Q: What does DFT (PBEsol) give for hcp Ni [P63/mmc]?
A: The conventional cell volume is 20.82 Å³ and the number of atoms in the cell is 2.

Q: What does r2SCAN meta-GGA give for CsBa11Th4Au24Zn8 [P6mm]?
A: The volume of the conventional unit cell (48 atoms) is 1303 Å³.

Task: estimate the r2SCAN+rVV10 result for Sr4CoNi3Ga8 [Cm].
Answer: unit cell volume (Z = 2) 631.3 Å³

Task: estimate the PET-OMat-S (machine-learned potential) result for PdNi$_5$C$_2$ [C2].
Answer: unit-cell volume (Z = 2) 167.1 Å³ and volume per atom 10.44 Å³

Q: What does SG4 give for CoGe$_2$ [C2/m]?
A: The volume of the conventional unit cell (Z = 4) is 167.9 Å³.

Q: What does r2SCAN+rVV10 give for PtLi$_2$Cl$_6$ [P$\bar{3}$1m]?
A: The cell volume (Z = 1) is 192.1 Å³.

Task: estimate the r2SCAN50 result for Zn$_3$PbTeSe$_2$S [Pm].
Answer: unit cell volume 207.0 Å³, number of atoms in the cell 8 and volume per atom 25.88 Å³

Q: What does r2SCAN meta-GGA give for Al$_2$AgKTe$_4$ [I4$_1$/acd]?
A: The volume of the unit cell is 4463 Å³ and the number of formula units Z is 16.

Task: estimate the r2SCAN meta-GGA result for PbOHI [Pnma].
Answer: unit cell volume (16 atoms) 353.8 Å³ and volume per atom 22.11 Å³

Task: estimate the MACE-MPA-0 (machine-learned potential) result for SnCsI$_3$ [Cmcm].
Answer: volume of the conventional unit cell (20 atoms) 953.6 Å³

Q: What does r2SCAN meta-GGA give for Ti2Co3Al [P4/mmm]?
A: The unit-cell volume is 76.27 Å³ and the number of formula units Z is 1.

Q: What does MACE-MPA-0 (machine-learned potential) give for Ga$_3$AsSb$_2$ [P3m1]?
A: The volume of the unit cell (6 atoms) is 166.9 Å³.